We ran r²SCANh on CuCdO2Br (space group Cmcm) and found that its cell volume V (Z = 4) is 325.2 Å³ and its volume per atom is 16.26 Å³.
When InV5C2 (space group Immm) is calculated with HSE06, the cell volume V is 189.0 Å³, the number of atoms in the cell is 16 and the volume per atom is 11.81 Å³.
When InHg2Y2 (space group P4/mbm) is calculated with PET-MAD-S 1.6 (machine-learned potential), the cell volume V (10 atoms) is 257.1 Å³ and the volume per atom is 25.71 Å³.
We ran r²SCAN+rVV10 on Ni2LaMgAs2 (space group P-3m1) and found that its cell volume V is 102.8 Å³ and its number of atoms in the cell is 6.
When CuHgSe2 (space group I-42d) is calculated with r²SCAN+rVV10, the cell volume V (Z = 4) is 381.9 Å³.
When CdCoCu4O6 (space group Pmm2) is calculated with r²SCAN (remark: not the ground state; doubtful), the cell volume V is 131.2 Å³, the number of atoms in the cell is 12 and the volume per atom is 10.94 Å³.
When RuTiZnO6 (space group Cmmm) is calculated with r²SCAN, the cell volume V is 379.4 Å³, the number of formula units Z is 4 and the volume per atom is 10.54 Å³.
We ran r²SCAN on GaIn3P4 (space group I-42m) and found that its cell volume V (16 atoms) is 388.3 Å³ and its volume per atom is 24.27 Å³.
When Nb2InScS8 (space group P2) is calculated with MACE-MPA-0+D3(BJ) (machine-learned potential), the cell volume V (Z = 1) is 244.2 Å³.
We ran GFN1-xTB (tight binding) on Al3Ga3InAs7 (space group R3m) and found that its cell volume V (hexagonal axes) is 972.9 Å³ and its number of formula units Z is 3.
When Fe2LaSiP (space group I4mm) is calculated with SevenNet-l3i5 (machine-learned potential), the cell volume V (Z = 2) is 159.5 Å³.
When CaTe2O5 (space group P21/c) is calculated with r²SCAN, the cell volume V is 546.9 Å³ and the number of atoms in the cell is 32.
We ran r²SCAN+U on NiKCl3 (space group Imma) and found that its cell volume V (Z = 4) is 447.4 Å³.
We ran HISS on Pd3MnO6 (space group Cmmm) and found that its cell volume V (20 atoms) is 216.5 Å³.
We ran r²SCAN on moganite (SiO2) (space group C2/c) and found that its cell volume V (36 atoms) is 453.6 Å³.
We ran r²SCAN on Ag4TeSeS6 (space group Cm) and found that its cell volume V (24 atoms) is 555.8 Å³.
When ThLi2K2S4 (space group C2/m) is calculated with r²SCAN, the cell volume V is 438.4 Å³ and the number of atoms in the cell is 18.
When Zr8Au2GaPd (space group P422) is calculated with PET-OMat-S (machine-learned potential), the cell volume V is 250.0 Å³ and the number of atoms in the cell is 12.
We ran r²SCAN on ZnCaGe (space group P63/mmc) and found that its cell volume V is 129.7 Å³, its number of atoms in the cell is 6 and its volume per atom is 21.61 Å³.
We ran PET-OMat-S+D3(BJ) (machine-learned potential) on GaSc2YN4 (space group I-4m2) and found that its cell volume V (16 atoms) is 189.1 Å³ and its volume per atom is 11.82 Å³.
When Ga2Sr3O6 (space group I4/mmm) is calculated with LDA, the cell volume V (Z = 2) is 285.8 Å³ and the volume per atom is 12.99 Å³.
We ran PET-OMat-S (machine-learned potential) on Ni2CoHf3P3 (space group Amm2) and found that its cell volume V (Z = 2) is 251.1 Å³.
We ran GFN1-xTB (tight binding) on MoWNbSe6 (space group Cm) and found that its cell volume V is 330.8 Å³ and its number of formula units Z is 2.
When AlTa7 (space group Cmmm) is calculated with N12, the cell volume V is 276.9 Å³, the number of atoms in the cell is 16 and the volume per atom is 17.31 Å³.
When FeGeN2 (space group P63/mmc) is calculated with PBEsol, the cell volume V (Z = 2) is 80.14 Å³ and the volume per atom is 10.02 Å³.
We ran BEEF-vdW on PdTa5 (space group P4/mmm) and found that its cell volume V is 107.4 Å³, its number of atoms in the cell is 6 and its volume per atom is 17.90 Å³.
When Pd6Ti2ZrMg3 (space group Immm) is calculated with PBEsol, the cell volume V is 381.6 Å³ and the number of formula units Z is 2.
When AuLuS2 (space group R-3m) is calculated with PBE, the cell volume V (hexagonal axes) is 308.8 Å³ and the number of formula units Z is 3.
When AlFeTa6 (space group Pm-3) is calculated with r²SCAN, the cell volume V (8 atoms) is 135.0 Å³.
When Zn3CuSc2 (space group Pmm2) is calculated with r²SCAN, the cell volume V is 99.84 Å³ and the number of formula units Z is 1.
We ran PBE on ZrHfCN (space group P4/mmm) and found that its cell volume V is 49.38 Å³, its number of atoms in the cell is 4 and its volume per atom is 12.35 Å³.
When GaNaO2 (space group R-3m) is calculated with PBEsol, the cell volume V (hexagonal axes) is 123.6 Å³ and the number of formula units Z is 3.